formula & symmetry & method & result \\
\hline
PuGeI6 & C2/m & r2SCAN+rVV10 & ⟨q_Bader⟩(Pu) 1.80 e; ⟨q_Bader⟩(Ge) 0.79 e; ⟨q_Bader⟩(I) -0.43 e \\
Y2ZrInN & P4/mmm & r2SCAN & ⟨q_Bader⟩(Y) 1.50 e; ⟨q_Bader⟩(Zr) 1.04 e; ⟨q_Bader⟩(In) -1.98 e; ⟨q_Bader⟩(N) -2.07 e \\
Li4Yb3Ge2N6 & C2/m & r2SCAN & ⟨q_Bader⟩(Li) 0.86 e; ⟨q_Bader⟩(Yb) 1.47 e; ⟨q_Bader⟩(Ge) 1.79 e; ⟨q_Bader⟩(N) -1.90 e \\
Ge2Br3F & C2/m & r2SCAN+rVV10 & ⟨q_Bader⟩(Ge) 1.14 e; ⟨q_Bader⟩(Br) -0.51 e; ⟨q_Bader⟩(F) -0.77 e \\
RbLiSeO3·2H2O & P1 & r2SCAN & ⟨q_Bader⟩(Rb) 0.89 e; ⟨q_Bader⟩(Li) 0.90 e; ⟨q_Bader⟩(H) 0.63 e; ⟨q_Bader⟩(Se) 2.00 e; ⟨q_Bader⟩(O) -1.26 e \\
NdNi2Si2 & I4/mmm & r2SCAN & ⟨q_Bader⟩(Nd) 1.57 e; ⟨q_Bader⟩(Ni) -0.54 e; ⟨q_Bader⟩(Si) -0.24 e \\
RbPb2P5O15 & Pc & r2SCAN & ⟨q_Bader⟩(Rb) 0.90 e; ⟨q_Bader⟩(Pb) 1.60 e; ⟨q_Bader⟩(P) 3.86 e; ⟨q_Bader⟩(O) -1.56 e \\
CrPd4PtP & P4/mmm & r2SCAN & ⟨q_Bader⟩(Cr) 1.05 e; ⟨q_Bader⟩(Pd) -0.11 e; ⟨q_Bader⟩(Pt) -0.71 e; ⟨q_Bader⟩(P) 0.10 e \\
NpBr6Cl & C2/m & r2SCAN+rVV10 & ⟨q_Bader⟩(Np) 2.17 e; ⟨q_Bader⟩(Br) -0.26 e; ⟨q_Bader⟩(Cl) -0.63 e \\
Ti2Co3Ni3 & Pmmm & r2SCAN & ⟨q_Bader⟩(Ti) 1.42 e; ⟨q_Bader⟩(Co) -0.39 e; ⟨q_Bader⟩(Ni) -0.56 e \\
Li4OsO5 & I4/m & r2SCAN & ⟨q_Bader⟩(Li) 0.90 e; ⟨q_Bader⟩(Os) 2.54 e; ⟨q_Bader⟩(O) -1.23 e \\